Na2ZnSiS4 (I-4) | r2SCAN | cell volume 352.4 Å³ | number of formula units Z 2
Zr2O(AsO4)2 (Cmce) | r2SCAN | cell volume (52 atoms) 749.3 Å³
orthorhombic Ni₅Si₃ (Pmmn) | r2SCAN | cell volume 172.6 Å³ | number of formula units Z 2
orthorhombic Ba₂SrCu₃O₇ (Pmmm) | r2SCAN | cell volume (Z = 1) 177.2 Å³
monoclinic Cu₂In₂Te₃S (C2) | r²SCAN+rVV10 | cell volume 437.6 Å³ | number of formula units Z 2
tetragonal Pt₂ZnAl₂ (P4/mbm) | r2SCAN | cell volume 152.8 Å³ | number of formula units Z 2
tetragonal Pd₅In₇ (I4mm) | PBEsol | cell volume 481.6 Å³ | number of atoms in the cell 24
BaRh2Si (Pmmn) | r2SCAN | cell volume (Z = 2) 168.1 Å³